First-principles data

Task: estimate the r2SCAN shifted to the HSE06 gap + SOC result for Bi2Se2IBr in P3m1.
Answer: theoretical onset energy in excess of the band gap E_g 0.02 eV, direct optical absorption onset E_onset at 10 μm⁻¹ 1.70 eV, direct contribution to the absorption coefficient at 589 nm 16 per μm and limiting efficiency of a 0.5-micrometre-thick solar cell based on the direct absorption spectrum 28.7 %

Task: estimate the r²SCAN result for Sr2ZnHfS5 in Cmc21.
Answer: energy above the hull (EAH) 24 meV per atom, atomisation energy per atom 4.82 eV per atom, crystal density 4.69 g/cm3 and formation energy with SOC -1.906 eV per atom

Q: What does MACE-MPA-0 (machine-learned potential) give for Li3Nb2BiO9 in P-3m1?
A: The frequency of the lowest Γ-point optical mode (negative values denote imaginary frequencies) is -235.6 1/cm.

Task: estimate the r2SCAN+rVV10 result for Sr3AlAs3 in Cmce.
Answer: first moment of the normalized strontium partial phonon density of states 107 1/cm, first moment of the normalized aluminum partial phonon density of states 297 1/cm and first moment of the normalized arsenic partial phonon density of states 137 1/cm

Q: What does HSE06 + SOC give for n-type conduction in tetragonal silicon disulfide?
A: The Seebeck coefficient S at T = 600 K and doping concentration 1e+18 cm⁻³ is -554 μV K⁻¹, the Seebeck coefficient S at T = 600 K and doping concentration 1e+19 cm⁻³ is -361 μV K⁻¹, the Seebeck coefficient S at T = 600 K and doping concentration 1e+20 cm⁻³ is -202 μV K⁻¹ and the Seebeck coefficient S at T = 600 K and doping concentration 1e+21 cm⁻³ is -95 μV K⁻¹.

Task: estimate the r²SCAN result for Hf4AlGe7 in I-4m2.
Answer: per-atom electron population of the occupied Ge(4p) states 2.7 and mean energy of the filled germanium 4p states measured from the Fermi level -3.81 eV

Task: estimate the r2SCAN + SOC result for electrons in Sr2MgGe2O7 in P-421m.
Answer: Seebeck coefficient S at T = 900 K and doping concentration 1e+18 cm⁻³ -528 μV K⁻¹, Seebeck coefficient S at T = 900 K and doping concentration 1e+19 cm⁻³ -332 μV K⁻¹ and Seebeck coefficient S at T = 900 K and doping concentration 1e+20 cm⁻³ -152 μV K⁻¹

Q: What does r2SCAN+U give for K2InCrF6 in Pmmn?
A: The formation energy is -2.82 eV per atom.

Q: What does HSE06 give for Mg2Al3VS8 in R-3m?
A: The theoretical direct band gap is 2.38 eV.

Task: estimate the GGA-PBEsol result for zinc-blende InSb in F-43m.
Answer: lattice thermal conductivity (κ_xx + κ_yy + κ_zz)/3 at 300 K 13.98 W/mK and direction-averaged lattice contribution to the thermal conductivity at 300 K with every element isotopically pure 14.07 W/mK
In experiments on it, the thermal conductivity is 16 W/(m K) (300 K, lattice part).

Q: What does r2SCAN+rVV10 give for 1T'-MoTe2 (001) deposited on YOF (01-12)?
A: The d_min (film–substrate) is 3.23 Å and the interface dipole barrier is -0.0503 eV.

Q: What does r²SCAN give for ZnGaCr4S8 in F-43m?
A: The net magnetization is 0.88 μB/atom.

Task: estimate the GGA-PBEsol result for SiN2 in Pa-3 (+0.5% uniaxial strain along [110]).
Answer: frequency of the lowest Γ-point optical mode (negative values denote imaginary frequencies) 399.9 1/cm, average ε_∞ 5.595 and isotropically averaged refractive index n(λ → ∞) 2.365

Task: estimate the r2SCAN+rVV10 result for Cs6US6 in R-3.
Answer: B/G ratio 2.15, longitudinal wave velocity 2.90 km/s, shear-wave speed c_s 1.56 km/s, average sound velocity 1.74 km/s, θ_D 160 K and κ_L,min 0.32 W/mK

Task: estimate the r²SCAN result for NdPdSb in P6_3/mmc.
Answer: NN Pd–Sb separation 2.65 Å and NN Nd–Pd separation 3.32 Å

Q: What does r2SCAN+U give for the (10-10) surface of BaSrMn2O6 in P63/mmc (ending in half a plane of Ba2O2 over 2 O, from the bulk band edges)?
A: The surface electron affinity (EA) is 2.24 eV.